First-principles data

Task: estimate the DFT (r2SCAN) result for MgRh2PtB (P4/mmm).
Answer: mean Bader basin volume (Mg) 5.6 Å³, mean Bader basin volume (Rh) 18.2 Å³, mean Bader basin volume (Pt) 21.1 Å³ and mean Bader basin volume (B) 5.6 Å³

Task: estimate the DFT (r2SCAN) result for ZnNaKP2O7 (P21/c).
Answer: nearest neighbours (P–O) 1.50 Å, nearest neighbours (Zn–O) 1.93 Å, nearest neighbours (Na–O) 2.28 Å and nearest neighbours (K–O) 2.82 Å